Simulation summary

formula & symmetry & system & functional & T_C from J_ij fitted to HSE06 energies of spin configurations [K] & experiment \\
\hline
Lu2NiMnO6 & P21/c, No. 14 & couplings: orders-hse06, transition: Curie, tesla: 5 & HSE06 fit to orders, Monte Carlo & 75 & Curie temperature 45 K \\